Within PET-OMat-S+D3(BJ) (machine-learned potential), C2H6Br5SeTa [Cmc21] is found to have a unit cell volume (Z = 4) of 1187 Å³.

pyrite-type tin dioxide was studied in MACE-MPA-0 (machine-learned potential), where its unit cell volume equals 137.2 Å³ and its number of atoms in the cell equals 12.

Within PET-OMat-S+D3(BJ) (machine-learned potential), Ba$_{3}$Sc$_{2}$WO$_{9}$ [#164] is found to have a unit cell volume (Z = 1) of 213.6 Å³ and a volume per atom of 14.24 Å³.

Within r2SCAN+rVV10, CsPb$_{2}$ScBr$_{8}$ [#2] is found to have a unit cell volume (12 atoms) of 409.9 Å³.

FeRhNi$_{2}$ [#25] was studied in MACE-MPA-0 (machine-learned potential), where its unit cell volume (8 atoms) equals 97.47 Å³.

Within SevenNet-0+D3(BJ) (machine-learned potential), aluminium oxychloride [#59] is found to have a unit cell volume (Z = 2) of 89.03 Å³.

niobium diarsenide [#12] was studied in PBEsol, where its unit cell volume equals 212.4 Å³, its number of formula units Z equals 4 and its volume per atom equals 17.70 Å³.

Within HSE06, ordered Li$_{0.5}$Na$_{0.5}$PbBr$_{3}$ [#146] is found to have a unit cell volume (hexagonal axes) of 964.4 Å³, a number of atoms in the cell of 30 and a volume per atom of 32.15 Å³.

Within HSE06, LiVOsSn [#216] is found to have a unit cell volume (16 atoms) of 233.3 Å³.

Within r2SCAN-L, Nb$_{2}$Ga [#139] is found to have a unit cell volume of 103.2 Å³, a number of atoms in the cell of 6 and a volume per atom of 17.20 Å³.

CsRbLiCdF$_{6}$ [#216] was studied in PBEsol, where its unit cell volume (Z = 4) equals 619.6 Å³.

In$_{4}$GaAlAs$_{6}$ [#8] was studied in PET-MAD-S 1.6+D3(BJ) (machine-learned potential), where its unit cell volume equals 625.6 Å³, its number of formula units Z equals 2 and its volume per atom equals 26.06 Å³.

Within MACE-MPA-0 (machine-learned potential), NbV$_{5}$Fe$_{2}$ [#139] is found to have a unit cell volume of 215.6 Å³ and a number of atoms in the cell of 16.

TlSr$_{2}$CaCu$_{2}$O$_{7}$ [#123] was studied in r2SCAN, where its unit cell volume (13 atoms) equals 169.3 Å³ and its volume per atom equals 13.02 Å³.

PdPt$_{2}$Zn [#123] was studied in r2SCAN, where its unit cell volume (Z = 1) equals 58.76 Å³.

ordered Sn$_{0.25}$Si$_{0.25}$Ge$_{0.5}$ [#160] was studied in PET-OMAD-S (machine-learned potential), where its unit cell volume (hexagonal axes) equals 296.6 Å³ and its number of atoms in the cell equals 12.

Within HSE06, Zn$_{8}$(SeO$_{5}$)(SeO$_{4}$)$_{7}$ [#1] is found to have a unit cell volume of 863.4 Å³, a number of atoms in the cell of 49 and a volume per atom of 17.62 Å³.

Within PBEsol, LuBi(BO$_{3}$)$_{2}$ [#2] is found to have a unit cell volume (20 atoms) of 233.6 Å³.

Within r2SCAN+rVV10, germanium [#10] is found to have a unit cell volume of 1047 Å³ and a number of atoms in the cell of 46.

Within r2SCAN+rVV10, Mg$_{2}$PtO$_{4}$ [#74] is found to have a unit cell volume (28 atoms) of 306.3 Å³.

Within r2SCAN+rVV10, ZnN$_{4}$H$_{8}$Cl$_{2}$ [#12] is found to have a unit cell volume of 275.1 Å³ and a number of atoms in the cell of 30.

Within LDA, PbGeCSi [P3m1] is found to have a unit cell volume (12 atoms) of 227.1 Å³.

Ba2 Cu1 O6 Te1 [I4/mmm, No. 139] was studied in MACE-MPA-0 (machine-learned potential) (remark: doubtful: it relaxed to a cell whose proportions differ from the given one's by over 8%), where its unit cell volume (Z = 2) equals 290.6 Å³ and its volume per atom equals 14.53 Å³.

Within PBE, Sc$_{2}$Mn$_{12}$P$_{7}$ [#174] is found to have a unit cell volume of 258.5 Å³ and a number of atoms in the cell of 21.